Crystal; Space group; Case; Method; Cleavage energy Ecl [J/m2]
FeNiTe; P-3m1; sheet, 2 layers; rVV10; 0.5
PtSn₂S₆; C2/m; sheet, 1 layer; r²SCAN+D3(BJ)+SOC; 0.3
TaZr₂S₆; C2/m; sheet, 1 layer; r²SCAN+D3(BJ); 0.4
ZrSe₂; P6₃mc; sheet, 2 layers; HSE06+D3; 0.2